At the LC-ωPBE level, monoclinic ordered Sn0.75Ge0.25Se [Cm] (under 0.5 GPa pressure) shows a calculated minimum vertical band gap of 5.114 eV.